Computed values

- AuSbSe2 in R-3m: GAM cell volume V (hexagonal axes) 310.8 Å³, number of formula units Z 3
- HfScZn$_2$ in Fm-3m, no. 225: WC cell volume V (16 atoms) 281.6 Å³, volume per atom 17.60 Å³
- C$_{10}$H$_{10}$CoN$_4$O$_4$ in P2$_1$/c, no. 14: r2SCAN+rVV10 unit-cell volume 489.5 Å³, number of atoms in the cell 58
- CuFe$_2$ScZr$_2$ in I4mm, no. 107: SevenNet-0 (machine-learned potential) cell volume 392.7 Å³, number of formula units Z 4
- InNiPt$_2$ in I4/mmm, no. 139: r2SCAN unit cell volume 122.0 Å³, number of atoms in the cell 8, volume per atom 15.25 Å³
- Au$_7$Cu in I4/mmm, no. 139: PBEsol volume of the unit cell (Z = 2) 262.1 Å³, volume per atom 16.38 Å³
- CoHf$_2$Sn$_3$ in Cmmm, no. 65: LDA cell volume 263.0 Å³, number of formula units Z 2, volume per atom 21.91 Å³
- Br$_2$Cs$_2$I$_4$Sn in I4/mmm, no. 139: SevenNet-l3i5+D3(BJ) (machine-learned potential) unit-cell volume (Z = 2) 738.9 Å³